DFT results

PET-OMat-S (machine-learned potential) predicts that Cr2MoZn12 (space group I4/m) has a cell volume V (Z = 2) of 447.4 Å³.
r2SCAN+rVV10 gives Al2Te2S (space group Imm2) a cell volume V (Z = 2) of 288.3 Å³.